Computed values

formula, symmetry, case, functional, remark, result
CuLa3Pd8, R3m, -, r2SCAN meta-GGA, -, colour CIELAB (L*) 77; colour CIELAB (a*) -1; colour CIELAB (b*) 2; colour CIELAB (C*) 2
V8Ir, I4/mmm, "(100) surface, 13.3 Å film", DFT (PBEsol), -, calculated band gap 0.00 eV
MgRuSi, Pnma, -, r2SCAN meta-GGA, -, reflectance (450 nm) 42 %; reflectance (550 nm) 51 %; reflectance (633 nm) 56 %; reflectance (650 nm) 57 %
FO4PTi, C2/c, electrons in the conduction band, r2SCAN + SOC, -, highest power factor over relaxation time (300 K) 13 ×10¹⁰ W/(m K² s); highest power factor over relaxation time (600 K) 20 ×10¹⁰ W/(m K² s); highest power factor over relaxation time (900 K) 21 ×10¹⁰ W/(m K² s)
P4mm BaTiO3(110)/I-42d ZnSiAs2(110), -, -, r2SCAN+rVV10, -, work of separation 1.35 J/m²; shortest distance across 1.69 Å; interface dipole -1.69 eV
Bi8Ce4Pd3, P-4m2, (001) face, r2SCAN meta-GGA, "on the Ce side of (001), with the saddle 0.49 eV below the gas", barrier to splitting gaseous H2S in r2SCAN 0.00 eV
Ni2Pd3Cu4, C2/m, -, r2SCAN meta-GGA, -, states at the Fermi level 0.59 per eV per atom
ZrZnAl6, P4/mmm, -, r2SCAN meta-GGA, -, formation energy -0.18 eV per atom
Sc2Si5V4, Ibam, -, r2SCAN meta-GGA, -, resistivity times mean free path along worst axis 240 ×10⁻¹⁶ Ω m²
O6Sn2Ti, P42/mnm, hole transport, r2SCAN + SOC, -, Seebeck coefficient at 600 K (doping 1e+18 per cm³) 644 μV/K; Seebeck coefficient at 600 K (doping 1e+19 per cm³) 446 μV/K; Seebeck coefficient at 600 K (doping 1e+20 per cm³) 252 μV/K; Seebeck coefficient at 600 K (doping 1e+21 per cm³) 92 μV/K
Ba2O6RhSr, C2/m, "(001) face, half a plane of Sr termination above O, from the bulk band edges", r2SCAN meta-GGA, -, surface electron affinity 2.32 eV
Be4MnO5, P21, -, r2SCAN+U, -, density 3.65 g/cm³; energy above competing phases 91 meV/atom
CuF5La, C2/c, -, r2SCAN meta-GGA, -, energy above hull 106 meV/atom; cohesive energy 5.00 eV/atom; density 4.37 g/cm³
C5FeSe5, C2/c, -, rVV10, -, hole mass (harmonic mean over directions) 1.119 m_e
AgS4Zn2, Fd-3m, -, DFT (PBEsol), -, volume 18.7 Å³ per atom
CaFe4Sb12, Im-3, -, r2SCAN meta-GGA, -, density 7.36 g/cm³; energy above competing phases 47 meV/atom; cohesive energy 3.10 eV/atom; states at Fermi level 0.25 per eV per atom